First-principles data

Formula	Space group	Theory	Result
Cs2LiRhF6	P-3m1	r2SCAN+rVV10	cell volume 165.9 Å³; number of formula units Z 1; volume per atom 16.59 Å³
YHfTaO6	P312	r2SCANh	volume of the unit cell (Z = 1) 117.9 Å³
ZrPd₆Pt₂	Immm, No. 71	r2SCAN+SOC	conventional cell volume 278.1 Å³; number of formula units Z 2
Ba₃NiTa₂O₉	P3̄m1, No. 164	r2SCAN	unit-cell volume 203.7 Å³; number of formula units Z 1